Calculated properties

According to r²SCAN, Pd6Cu5Ge (Cmmm) has an energy of formation of -0.25 eV/atom.

According to r²SCAN+rVV10, C$_{28}$H$_{32}$B$_2$N$_8$O$_2$S$_4$U (#2) has a field gradient Vzz (U) of 84.7 ×10²¹ V/m², a field gradient's asymmetry (U) of 0.13, a field gradient Vzz (B) of -1.82 ×10²¹ V/m², a field gradient's asymmetry (B) of 0.75, a quadrupole coupling size (B) of 1.79 MHz and a highest NQR line (B) of 0.974 MHz.

At the r²SCAN+U+rVV10 level, Mn$_2$NiI$_6$ (#12) shows a mean electron mass of 2.90 m_e.

According to r²SCAN shifted to the HSE06 gap, Na8Ga2O7 (P21/c) has a refractive index at long wavelengths of 1.64, an electronic permittivity of 2.69, a refractive index at 589 nm of 1.68, a birefringence at long wavelengths of 0.014, a birefringence at 589 nm of 0.014 and a Abbe number of 25.

According to r²SCAN, Ni$_{12}$Pt$_3$Fe (#123) (P = 8 GPa) has a computed band gap of 0.00 eV.

According to r²SCANh, CuMg23Cd7GaO32 (Cm) has an energy of formation of -2.40 eV/atom.

At the r²SCAN+SOC level, the (101) Ga$_3$PdIr$_2$ surface (#123) (5.6 Å thick film) shows a work function of 4.36 eV.

At the r²SCAN level, NbLaSr$_2$N$_4$ (#31) shows a mean electron mass of 0.91 m_e.

According to HSE, GaAlAg$_2$Pd$_4$ (#47) (superlattice, 2/2 stacking) has an energy of formation of -0.67 eV/atom.

According to r²SCAN+U, Sm4Mo4O11 (Pbam) has an effective density of valence states at 300 K of 6.2e+20 per cm³, a distance to the next valence band of its spin of 0.00 eV and a distance to the valence top of the other spin of 0.01 eV.

At the r²SCAN level, GaAgLa$_2$ (#123) shows an elastic constant (C11) of 74.6 GPa, an elastic constant (C12) of 39.0 GPa, an elastic constant (C13) of 45.6 GPa, an elastic constant (C33) of 81.7 GPa, an elastic constant (C44) of 26.0 GPa and an elastic constant (C66) of 33.1 GPa.

According to HSE06 with spin–orbit coupling, conduction electrons in PtBaS$_2$ (#63) has a highest power factor over relaxation time (300 K) of 22 ×10¹⁰ W/(m K² s), a highest power factor over relaxation time (600 K) of 49 ×10¹⁰ W/(m K² s) and a highest power factor over relaxation time (900 K) of 70 ×10¹⁰ W/(m K² s).

According to PET-OMat-S (machine-learned potential), Hg$_2$ZnAu$_6$Pt$_3$ (#35) has a transverse speed of sound in a polycrystal of 1.014 km/s and an elastic Debye temperature of 131.7 K.

At the r²SCAN+rVV10 level, C$_{18}$H$_{26}$CuN$_4$O$_8$S$_2$ (#2) shows an elastic constant (C44) of 12.1 GPa, an elastic constant (C55) of 9.2 GPa, an elastic constant (C66) of 4.7 GPa, an elastic constant (C14) of -2.3 GPa, an elastic constant (C15) of 0.3 GPa and an elastic constant (C16) of 0.0 GPa.

At the r²SCAN level, pyrochlore Ta$_2$Ca$_2$O$_7$ shows an energy above hull of 15 meV/atom, a cohesive energy of 6.95 eV/atom, a density of 6.48 g/cm³ and a formation energy with spin-orbit coupling of -3.310 eV/atom.

At the HSE level, Y substituting for Hf adjacent to N substituting for O (Y$_{\mathrm{Hf}}$–N$_{\mathrm{O}}$) in hafnon (HfSiO$_4$) shows a binding energy (positive if they attract) (Fermi level at mid-gap) of -0.70 eV, a binding energy (positive if they attract) (Fermi level at the conduction band's bottom) of -0.70 eV and a binding energy (positive if they attract) (between neutral defects) of 1.51 eV.